Crystal & Space group & Case & Method & Remark & Result \\
\hline
CsRbPuO3 & C2/c & - & r2SCAN+U & - & site moments (Pu) 3.35 μB \\
Ba1 Bi1 O6 Sb1 Sr1 & No. 146 & - & r2SCAN shifted to the HSE06 gap & - & refractive index at long wavelengths 2.12; electronic permittivity 4.52; refractive index at 589 nm 2.20; birefringence at long wavelengths 0.052; birefringence at 589 nm 0.058; Abbe number 19 \\
Hf1 Ta1 V4 & No. 216 & - & r2SCAN meta-GGA & - & magnetisation 0.24 T; spin polarisation at Fermi level -56 % \\
tetragonal ZnSiAs$_2$(101) with a tetragonal CuInS$_2$(101) overlayer, coincidence cell 2 & - & - & HSE06 hybrid DFT & this method missed its lab check & valence offset (film less substrate) 0.01 eV; conduction offset (film less substrate) -0.49 eV \\
LaYMgIn & F-43m & - & r2SCAN meta-GGA & - & unscreened plasma energy of free electrons 2.53 eV; lowest plasmon 11.62 eV; sunlight absorbed by an opaque piece 43 %; daylight through a 10 nm film 20 %; mean interband ε2 from 800 to 2500 nm 30 \\
Ga1 La5 Pd2 & No. 140 & - & r2SCAN meta-GGA & - & electrons per atom (filled shells, La 5d) 2.1; band centre from the Fermi level (filled shells, La 5d) -1.57 eV; electrons per atom (filled shells, La 4f) 0.1; band centre from the Fermi level (filled shells, La 4f) -1.44 eV; electrons per atom (filled shells, Pd 4d) 9.2; band centre from the Fermi level (filled shells, Pd 4d) -3.52 eV \\
Ir6 Rh1 V1 & No. 123 & W substituting for vanadium, site fraction 1/4 & vdW-DF-C09 & doubtful: it includes the strain energy of another functional's geometry & substitution energy 0.61 eV \\
Ni2Cu & Cmcm & - & r2SCAN meta-GGA & - & nearest neighbours (Ni–Ni) 2.45 Å; nearest neighbours (Ni–Cu) 2.47 Å \\